monoclinic CdZnS₂ [Cm, No. 8] by DFT (r2SCAN) => largest shear thickness coupling k2 2.3 %, largest clamped film e31f 0.27 C/m², largest harvesting figure 0.91 GPa
orthorhombic Fe₄Co [Fmmm, No. 69] by r²SCAN with spin–orbit coupling => spin magnetisation 2.53 T